| Crystal | Space group | Functional | Remark | Result |
|---|---|---|---|---|
| N₄Na₆W | P6₃mc, #186 | r2SCANh | - | unit-cell volume (22 atoms) 320.5 Å³ |
| KFe2As2 | I4/mmm | PET-OMat-S (machine-learned potential) | - | unit-cell volume 199.6 Å³; number of atoms in the cell 10; volume per atom 19.96 Å³ |
| K3SrAc2O6 | C2/m | DFT (r2SCAN) | - | unit-cell volume (24 atoms) 468.0 Å³ |
| CsKLiBi | R3m | r2SCAN+rVV10 | - | unit-cell volume (hexagonal axes, Z = 3) 501.2 Å³ |
| BaFO₆PU | P2₁/c, #14 | DFT (r2SCAN) | - | unit-cell volume 605.6 Å³; number of formula units Z 4 |
| ditin trisulfide (Sn₂S₃) | C2/m, #12 | rVV10 | doubtful: it relaxed to a cell whose proportions differ from the given one's by over 8% | unit-cell volume (Z = 2) 239.8 Å³ |
| zirconium(IV) fluoride (ZrF₄) | Fdd2, #43 | SevenNet-0 (machine-learned potential) | doubtful: it relaxed to a cell whose proportions differ from the given one's by over 8% | unit-cell volume 661.3 Å³; number of formula units Z 8 |
| Ni2Si3 | P63/mmc | OFR2 | - | unit-cell volume 127.9 Å³; number of formula units Z 2 |
| fluorite-type copper dialuminide | - | DFT (r2SCAN) | - | unit-cell volume 188.6 Å³; number of formula units Z 4; volume per atom 15.72 Å³ |
| Hg2BiCl | R3m | PET-OMat-S (machine-learned potential) | - | unit-cell volume (hexagonal axes) 465.5 Å³; number of formula units Z 3; volume per atom 38.79 Å³ |
| Ca₂Pb₃Si₃ | P-4m2, #115 | PET-MAD-S 1.6 (machine-learned potential) | - | unit-cell volume 192.8 Å³; number of atoms in the cell 8 |
| B₂CaRh₂ | Fddd, #70 | DFT (r2SCAN) | - | unit-cell volume (Z = 8) 574.5 Å³; volume per atom 14.36 Å³ |
| MgCo2O3 | Cmc21 | DFT-PBEsol | - | unit-cell volume 262.9 Å³; number of atoms in the cell 24 |
| BaHgKSb | P4₂/mmc, #131 | DFT-PBEsol | - | unit-cell volume 274.3 Å³; number of formula units Z 2; volume per atom 34.29 Å³ |
| TaTiW₃ | Fmm2, #42 | DFT (r2SCAN) | - | unit-cell volume (Z = 4) 327.1 Å³; volume per atom 16.36 Å³ |
| AgGeLiO₄Zn | Pc, #7 | hybrid DFT (HSE06) | - | unit-cell volume 198.2 Å³; number of formula units Z 2 |
| Ag₂Pd₃Pt₃ | C2/m, #12 | hybrid DFT (HSE06) | - | unit-cell volume 247.7 Å³; number of atoms in the cell 16 |
| ordered Ba₀.₂Sr₀.₄Ca₀.₄Te | C2/m, #12 | DFT (r2SCAN) | - | unit-cell volume 736.2 Å³; number of atoms in the cell 20; volume per atom 36.81 Å³ |
| InIr₂Sc | P4/mmm, #123 | DFT (r2SCAN) | - | unit-cell volume 66.04 Å³; number of formula units Z 1 |
| BaCoP₂Rh₄ | Immm, #71 | PET-OMat-S (machine-learned potential) | - | unit-cell volume 256.5 Å³; number of atoms in the cell 16; volume per atom 16.03 Å³ |
| CsF₈K₂U | I4/mmm, #139 | r2SCAN+U | - | unit-cell volume (Z = 2) 446.6 Å³; volume per atom 18.61 Å³ |
| Bi₄SSeTe₄ | Pm, #6 | rev-vdW-DF2 | - | unit-cell volume 327.2 Å³; number of formula units Z 1; volume per atom 32.72 Å³ |
| Sr(N3)2 | C2/m | r2SCAN+rVV10 | - | unit-cell volume (14 atoms) 208.0 Å³ |
| Cr₂K₄NiO₆ | C2/m, #12 | PBE+U | - | unit-cell volume 469.6 Å³; number of formula units Z 2; volume per atom 18.06 Å³ |